{"compound": "AsSe", "space_group": "I4/mmm, #139", "method": "rev-vdW-DF2", "total spin moment [μB per formula unit]": 0.00}